DFT results

Sb(0001) on In2O3(0001) (corundum structure) was studied in r2SCAN+rVV10 with HSE06 band edges, where its n-SBH equals 0.27 eV.
Within r2SCAN, MgFeIr2 (Fm-3m, #225) is found to have a size of the spin moment per iron atom with spin-orbit interaction included of 3.40 μ_B, a size of the spin moment per iridium atom with spin-orbit interaction included of 0.45 μ_B and a total spin mag. moment incl. SO coupling of 4.15 μB per formula unit.
In the lab, the interface of Si with Ga2O3 (amorphous) shows a valence band offset of 3.5 eV (Si's edge is the higher, amorphous Ga2O3, by PLD, XPS Kraut method) and a conduction band offset of 0.2 eV (Ga2O3's edge is the higher, amorphous Ga2O3, by PLD, XPS Kraut method). Within r2SCAN+rVV10, monoclinic Ga2O3(100) on a Si(100) substrate (remark: this method missed its lab check) is found to have a VBO (Ga2O3 − Si) of -2.44 eV and a CBO (Ga2O3 − Si) of -0.19 eV.
Within r2SCAN, Li2HgSiSe4 (Pmn21, #31) (carriers: holes, per-atom: 0.05) is found to have a superconducting T_c at 0.05 holes/atom (r2SCAN) of 1.1 K, a superconducting critical temperature T_c at a hole doping of 0.05 per atom (anisotropic theory, r2SCAN) of 1.2 K, an EPC constant λ at a p-type doping level of 0.05 holes/atom (r2SCAN) of 0.54 and a r2SCAN ω_ln for hole doping of 0.05 per atom of 8.5 meV.
Within r2SCAN, SrNi2In (R-3m, #166) is found to have an occupation n_3d per Ni atom of 9.0, an occupied Ni 3d band centre relative to E_F of -1.51 eV, an occupation n_5s per In atom of 1.4, an occupied In 5s band centre relative to E_F of -6.19 eV, an occupation n_5p per In atom of 2.8 and an occupied In 5p band centre relative to E_F of -2.54 eV.
Within r2SCAN+rVV10, Na8SnSb4 (Fd-3m, #227) (remark: without LO-TO splitting) is found to have a maximum zone-center phonon frequency (no LO-TO splitting) of 201 cm⁻¹.
Within r2SCAN+rVV10, P63/mmc Mg(0001) on Pm-3m TiRe(110), fit 2 is found to have a work of separation W_sep of 2.76 J/m^2, a shortest nearest-neighbor distance across the interface of 2.76 Å and a contact potential difference of -0.929 eV.
Mo2Rh3Ir3 (Pm) was studied in r2SCAN, where its mean Mo Bader volume equals 12.0 Å3, its mean Rh Bader volume equals 13.9 Å3 and its mean Ir Bader volume equals 15.9 Å3.
Y3Rh2In3 (P-62m, #189) was studied in r2SCAN, where its formation energy equals -0.77 eV atom⁻¹.
Within r2SCAN+U, ZnFeSi2O6 (C2/c) is found to have a modulus of rigidity of 53.7 GPa, a Young's modulus of elasticity of 136 GPa, a negative ratio of transverse to axial strain of 0.26, a density ρ of 4.01 g cm⁻³, a modulus of hydrostatic compression of 84.2 GPa and a Ranganathan–Ostoja-Starzewski anisotropy index of 1.1.
A (40-41) slab of sulfur (R-3, #148) was studied in r2SCAN+D4, where its γ_surf equals 0.17 J/m^2.
Within r2SCAN, NiTi2O5 (Cmcm) is found to have a formation energy of -2.78 eV atom⁻¹.